Simulation summary

Formula  Space group  Functional  Result
cubic Al8AsN7  #216  DFT-PBEsol  unit-cell volume 753.1 Å³; number of atoms in the cell 64; volume per atom 11.77 Å³
orthorhombic MgZr3  #59  DFT (r2SCAN)  unit-cell volume 181.8 Å³; number of atoms in the cell 8